an estimate of Ce³⁺'s light (r2SCAN+U ΔSCF and a learned potential's force constants) run on calcium monoaluminate (Pmmn) finished: predicted Stokes shift ΔS of the Ce³⁺ activator = 0.18 eV, estimated PL linewidth of each Ce(III) doublet component at T = 300 K = 190 meV